* HfOS [P4/nmm]: r²SCAN modulus of rigidity 98.3 GPa, tensile modulus 251 GPa, transverse contraction ratio 0.28, density ρ 9.30 g cm⁻³, bulk modulus B 187 GPa, AU 0.07